{"formula": "tetragonal pentamolybdenum trisilicide", "case": "H_i center", "xc": "DFT (r2SCAN)", "binding energy of one added H atom [eV]": -0.75, "volume that one added H atom takes up [Å³]": 3.0, "change of the cell's net moment with one H atom added [μB]": 0.00}
{"formula": "Fe2P-type dipalladium silicide", "case": "H_i center", "xc": "DFT (r2SCAN)", "binding energy of one added H atom [eV]": -0.64, "volume that one added H atom takes up [Å³]": 4.8, "change of the cell's net moment with one H atom added [μB]": 0.00}